Hf3CoIn [P21/m]
functional: DFT (r2SCAN)
E above hull: 110 meV/atom
cohesive energy per atom: 5.43 eV/atom
total density of states (TDOS) at EF: 0.70 per eV per atom
bare electronic specific heat coefficient γ: 8.25 mJ/(mol K²)
theoretical density: 11.87 g/cm³
formation energy with SOC: -0.194 eV/atom

LiLaSb2 [P4/nmm]
functional: r²SCAN+rVV10
E above hull: 0.0 meV/atom
cohesive energy per atom: 3.92 eV/atom
total density of states (TDOS) at EF: 0.20 per eV per atom
bare electronic specific heat coefficient γ: 1.88 mJ/(mol K²)
theoretical density: 6.10 g/cm³
formation energy with SOC: -1.068 eV/atom